DFT results

Crystal  Symmetry  Method  Calculated band gap [eV]
GaBPAs  R3m  GW (G0W0@r2SCAN)  1.46